zirconium molybdate (ZrMo2O8) (space group P-3m1) by r²SCAN → volume of the unit cell 184.1 Å³, number of formula units Z 1
AlAsSSe3 (space group P1) by r²SCAN → volume of the unit cell 162.8 Å³, number of atoms in the cell 6
NiTa2F12 (space group P-1) by rVV10 → volume of the unit cell (Z = 1) 203.3 Å³
gallium aluminum sulfide Ga2AlS4 (space group P6_3/mmc) by r2SCAN+rVV10 → volume of the unit cell 571.2 Å³, number of formula units Z 4
face-centered cubic rhenium by r²SCAN → volume of the unit cell (4 atoms) 58.95 Å³
lithium metasilicate (Li2SiO3) (space group Cmc2_1) by r²SCAN → volume of the unit cell 234.0 Å³, number of formula units Z 4
rock-salt scandium monoselenide by r²SCAN → volume of the unit cell 163.5 Å³, number of formula units Z 4
Mn2RuSi (space group Pmmm) by PET-OMat-S (machine-learned potential) → volume of the unit cell (4 atoms) 48.44 Å³, volume per atom 12.11 Å³